Calculated properties

| Formula | Symmetry | Theory | Result |
|---|---|---|---|
| LiCmCu2P2 | P-3m1 | r2SCAN meta-GGA | magnetic moment per Cm site 6.74 μ_B; magnetic moment on the phosphorus atom -0.03 μ_B |
| ZnNi4 | I4/m, No. 87 | r2SCAN meta-GGA | magnetic moment on the nickel atom 0.60 μ_B; magnetic moment on the zinc atom -0.03 μ_B |
| Gd(TeO3)F | P21/m | r2SCAN meta-GGA | magnetic moment on the gadolinium atom 6.85 μ_B |
| Heusler InMnCu2 | - | r2SCAN meta-GGA | magnetic moment on the manganese atom 3.98 μ_B; magnetic moment on the indium atom -0.04 μ_B |
| Pd14FeNb | P4/mmm, No. 123 | r2SCAN meta-GGA | magnetic moment on the niobium atom -0.12 μ_B; magnetic moment on the iron atom 3.59 μ_B |
| MnSrKO4 | P212121, No. 19 | r2SCAN+U | magnetic moment on the manganese atom 1.53 μ_B |
| NiCoFe2N | P4/mmm, No. 123 | r2SCAN meta-GGA | magnetic moment on the iron atom 2.59 μ_B; magnetic moment on the cobalt atom 2.07 μ_B; magnetic moment on the nickel atom 0.36 μ_B; magnetic moment on the nitrogen atom 0.06 μ_B |
| Np2ONS | P3m1, No. 156 | r2SCAN meta-GGA | magnetic moment on the nitrogen atom -0.19 μ_B; magnetic moment on the sulfur atom -0.06 μ_B |
| Eu2CuS2O14Te2 | P-1, No. 2 | r2SCAN+U | magnetic moment on the europium atom 5.99 μ_B; magnetic moment on the copper atom 0.71 μ_B |
| Cu2Mn3VP6O24 | P1, No. 1 | r2SCAN+U | magnetic moment on the vanadium atom 0.80 μ_B |
| GaFeMnTi | F-43m, No. 216 | r2SCAN meta-GGA | magnetic moment on the titanium atom -1.05 μ_B; magnetic moment on the manganese atom 3.32 μ_B; magnetic moment on the iron atom 2.44 μ_B; magnetic moment on the gallium atom -0.06 μ_B |
| MnTeSe4 | P2/m | r2SCAN+rVV10 | magnetic moment on the manganese atom 3.43 μ_B; magnetic moment on the tellurium atom 0.03 μ_B |